Task: estimate the r2SCAN result for orthorhombic Li₈P₂Se(110) in Immm, #71.
Answer: VBM depth below vacuum 3.32 eV

Task: estimate the r2SCAN+rVV10 result for orthorhombic Ba₂AuUS₅ in Cmc2₁, #36.
Answer: atomic volume 25.8 Å3/atom

Task: estimate the r2SCAN result for hexagonal LaPt₅ in P6/mmm, #191 (remark: metallic, and in good metals electrons carry most of the heat).
Answer: electronic thermal conductivity LσT at 300 K (Wiedemann–Franz) 33 W/m-K, B/G 2.54, longitudinal sound velocity v_L 4.24 km/s, v_t 2.15 km/s, v_m 2.41 km/s, θ_D 271 K and minimal lattice thermal conductivity (k_min) 0.68 W/m-K

Task: estimate the r2SCAN result for AgPtIrO6 in P-31c.
Answer: shear modulus 35.5 GPa, Young's modulus of elasticity 95.6 GPa, Poisson's ratio (μ) 0.34, mass density 9.03 g/cm3, K 85.3 GPa and A^U 2.9

Task: estimate the r2SCAN shifted to the HSE06 gap result for La2Ag2As3 in C2/m.
Answer: index of refraction for 589 nm light polarized perpendicular to the bc-plane 3.58, real part of the refractive index for E ∥ b at 589 nm 4.33 and n (E ∥ c, λ = 589 nm) 4.63

Task: estimate the r2SCAN+rVV10 result for orthorhombic Ba₈As₂P₃ in Cmmm, #65.
Answer: mean Bader basin volume V_Bader of Ba 31.5 Å^3, mean Bader basin volume V_Bader of As 52.8 Å^3 and mean Bader basin volume V_Bader of P 40.6 Å^3

Q: What does r2SCAN+U give for tetragonal ZnNi₂O₄ in I4₁/a, #88 (remark: may be too low, without LO-TO splitting)?
A: The upper limit of the phonon spectrum is 679 cm-1.

Q: What does r2SCAN+rVV10 give for Pnma PtSi(100) on Cmcm SnSe(010)?
A: The shortest distance across the interface is 2.37 Å and the interface dipole potential step ΔV is 0.89 eV.

Q: What does r2SCAN+rVV10 give for the interface between CoAl(110) and B-terminated TiB₂(0001)?
A: The separation work is 4.53 J/m^2, the metal–substrate work of adhesion W_a (not exceeding 2σ_metal) is 4.53 J/m^2, the contact angle is 46 deg and the film–substrate separation is 1.78 Å.

Q: What does r2SCAN give for monoclinic Rh₅B₂ in C2/c, #15?
A: The atomic volume is 11.7 Å3/atom.

Task: estimate the HSE06 result for rhombohedral Ca₃SF₃ in R-3, #148.
Answer: calculated bandgap 1.85 eV

Task: estimate the r2SCAN result for rhombohedral boron subarsenide in R-3m, #166 (T/K = 600).
Answer: Λ_median of heat-carrying phonons 160 nm, thermal-conductivity-weighted median phonon group velocity 6.0 km/s and median lifetime of heat-carrying phonons 24 ps